Simulation summary

InAs(001) contacted by TaNi3 was studied in r2SCAN, where its specific interfacial energy equals 0.87 J/m2.

Within r2SCAN, Si(001) contacted by LuSi, with interfacial B is found to have a specific interfacial energy of 1.17 J/m2.